DFT-r2SCAN run on CsCu3TiS4 (#11) finished: m_e*[100] = 2.4 m_e, effective mass of electrons along the crystallographic b axis = 3.8 m_e, m_e* (⊥ ab) = 21 m_e
r²SCAN+rVV10 run on KMnSb (#129) finished: one-dimensional rms displacement of K atoms at 0 K = 0.063 angstrom, one-dimensional rms displacement of Mn atoms at 0 K = 0.050 angstrom, one-dimensional rms displacement of Sb atoms at 0 K = 0.041 angstrom
r²SCAN+rVV10 with HSE06 band edges run on 3R-MoSeS (#160), chromium dopant on a molybdenum site (Cr_Mo) finished: E_ZPL (hole capture, initial charge -1) = 0.80 eV, average phonon energy ⟨ħω⟩ for hole trapping at a defect of charge -1 = 28 meV
DFT (LDA) run on Be2HgZn3S6 (#5), (100)-oriented surface, 5.6 Å thick finished: surface electron affinity = 3.95 eV
DFT-r2SCAN run on Au2C (P63/mmc) finished: volume per atom = 14.6 Å³/atom
r²SCAN+rVV10 with HSE06 band edges run on orthorhombic perovskite NaMgF3(010)/TiO2(112) (I4_1/amd) interface finished: VBM of NaMgF3 relative to TiO2 = -1.95 eV, CBM of NaMgF3 relative to TiO2 = 4.06 eV
r²SCAN+rVV10 run on 1L-MoSi2N4 in contact with VN(100) finished: ideal work of separation (unrelaxed) = 0.440 J m⁻², vertical distance between the monolayer and the surface = 3.18 angstrom, contact work function = 3.792 eV, ΔE_vac on adding the sheet = -0.173 eV
DFT-r2SCAN run on Pd5B2 on ZnTe(110) finished: interface energy = 0.55 J m⁻²
DFT-r2SCAN run on HfNF (#14) finished: ρ_calc = 9.45 g cm⁻³, formation energy with respect to competing phases = -56 meV per atom, cohesive energy per atom = 6.86 eV atom⁻¹
DFT-r2SCAN run on CdZnSi2P4 (I-4) finished: mean Bader atomic volume of cadmium = 20.2 Å^3, mean Bader atomic volume of zinc = 14.6 Å^3, mean Bader atomic volume of silicon = 8.9 Å^3, mean Bader atomic volume of phosphorus = 27.0 Å^3
DFT-r2SCAN run on MgMnGa2 (P4/mmm) finished: principal EFG component V_zz at the Mg site = 0.56 ×10²¹ V/m², (V_xx − V_yy)/V_zz at the Mg site = 0.00, absolute value of eQV_zz/h at the magnesium nucleus = 2.68 MHz, highest NQR transition frequency for Mg = 0.804 MHz, principal EFG component V_zz at the Mn site = 0.91 ×10²¹ V/m², (V_xx − V_yy)/V_zz at the Mn site = 0.00
DFT-r2SCAN run on SrRu2O6 (P-31m), at 600 K finished: phonon thermal conductivity along the a axis = 4.3 W/m-K, LTC along the b-axis = 4.3 W/m-K, κ_lat (c axis) = 1.9 W/m-K